Formula	Symmetry	Functional	Cell volume V [Å³]	Number of formula units Z	Volume per atom [Å³]
Ge2Pb5C	Pmm2	r²SCAN	221.2	1	27.64